| Formula | Space group | Case | Method | Result | measured |
|---|---|---|---|---|---|
| BiAuO2 | P21/m | - | r²SCAN | elastic constant (C46) -12.6 GPa | - |
| C2H6ClCuSe | P21/c | - | r2SCAN+rVV10 | rms displacement at 298 K (H, a) 0.263 Å; rms displacement at 298 K (H, b) 0.267 Å; rms displacement at 298 K (H, c) 0.252 Å; rms displacement at 298 K (Se, a) 0.160 Å; rms displacement at 298 K (Se, b) 0.135 Å; rms displacement at 298 K (Se, c) 0.143 Å | - |
| HfZr2Cu3Al3 | Amm2 | - | r²SCAN | elastic constant (C44) 74.6 GPa; elastic constant (C55) 112 GPa; elastic constant (C66) 113 GPa | - |
| K2HgNpCl6 | R3 | - | r2SCAN+rVV10 | energy above hull 120 meV/atom; cohesive energy 3.53 eV/atom; density 3.42 g/cm³; formation energy with spin-orbit coupling -1.978 eV/atom | - |
| MgCd2STe2 | P3m1 | (11-20) surface, 11.0 Å film | r²SCAN | surface electron affinity 3.9 eV | - |
| TbPtIn | P-62m | - | r²SCAN | electron phonon coupling lambda 0.73; three lowest branches share of lambda 21 %; superconducting temperature without 4f moments 3.3 K; superconducting temperature anisotropic without 4f moments 3.8 K; superconducting temperature by McMillan's formula without 4f moments 3.6 K; superconducting temperature by Allen and Dynes formula without 4f moments 3.7 K | - |
| Ag2HgSiTe2Se2 | C2 | - | r2SCAN+rVV10 | energy above hull 67 meV/atom; cohesive energy 2.98 eV/atom; density 6.44 g/cm³; formation energy with spin-orbit coupling -0.191 eV/atom | - |
| SrCaNi2In4 | Amm2 | - | r²SCAN | colour CIELAB (L*) 76; colour CIELAB (a*) 0.00; colour CIELAB (b*) -2; colour CIELAB (C*) 3 | - |
| Sc2TiSi2 | P4/mbm | - | r²SCAN | largest spin moment within a sphere 1.22 μB; best other order less best altermagnet -127 meV per magnetic atom | - |
| Cs6SeI4 | R-3c | (10-11)-oriented surface | r2SCAN+rVV10 | surface energy 0.2 J/m² | - |
| LaCoZn | P-62m | - | GGA-PBEsol | energy of formation -0.2 eV per atom | - |
| LaMgPt2Ge2 | P-3m1 | - | r²SCAN | colour CIELAB (L*) 71; colour CIELAB (a*) 0.00; colour CIELAB (b*) 2; colour CIELAB (C*) 2 | - |
| YFeNiSi2 | I-4m2 | - | r2SCAN with spin–orbit coupling | orbital moments (spins along c, Ni) 0.001 μB; orbital moments (spins along [1 −1 0], Ni) 0.004 μB | - |
| CsW(O2)F5 | C2 | (11-1)-oriented surface | r2SCAN+rVV10 | surface energy 0.2 J/m² | - |
| CaZn2P2 | P-3m1 | - | vdW-DF-cx | energy of formation -0.7 eV per atom | - |
| ZrCu2Zn | F-43m | - | r²SCAN | unscreened plasma energy of free electrons 4.01 eV; lowest plasmon 14.15 eV; plasmonic quality −ε1/ε2 at 633 nm 0.09; sunlight absorbed by an opaque piece 48 %; daylight through a 10 nm film 37 %; mean interband ε2 from 800 to 2500 nm 29 | - |
| CoTeSe2 | C2/m | - | r²SCAN | plasma frequency 3.98 eV; rms Fermi velocity 5.85 ×10⁵ m/s; resistivity times mean free path 20.3 ×10⁻¹⁶ Ω m²; lowest plasma frequency 2.32 eV; highest plasma frequency 4.67 eV; resistivity times mean free path along best axis 15.6 ×10⁻¹⁶ Ω m² | - |
| Fmmm Cs2P3(111) on R-3m NaTlO2(10-11) | - | - | r2SCAN+rVV10 | work of separation 0.569 J/m²; shortest distance across 2.73 Å; interface dipole -1.10 eV | - |
| C6H15SSb | P31c | - | r2SCAN+rVV10 | energy of formation -0.1 eV per atom | - |
| chalcopyrite silver indium sulfide | I-42d | +1.5% equibiaxial strain in (001) | PBE0-1/3 | calculated smallest direct gap 2.777 eV | unstrained AgInS2 (chalcopyrite, I-42d): band gap = 1.9 eV (298 K, low-temperature form) |
| GdScO3 | Pnma | - | PET-OMat corrected by r2SCAN | difference between the largest and the smallest expansion along the cell's axes, from 300 K to 1200 K, in dynamics under a potential corrected by DFT 6.3 10⁻⁶/K; size of the mean linear thermal expansion from 300 to 1200 K 10.5 10⁻⁶/K | - |
| CrW2Te2Se4 | Pc | 600 K | r2SCAN+rVV10 | median speed (heat carriers along the worst direction) 1.1 km/s; median lifetime (heat carriers along the worst direction) 51 ps | - |
| MoPd5 | Cmmm | - | HSE | volume 15 Å³ per atom | - |
| Sr3Pd2Ag3 | Cmcm | - | r²SCAN | resistivity times mean free path along worst axis 32.4 ×10⁻¹⁶ Ω m² | - |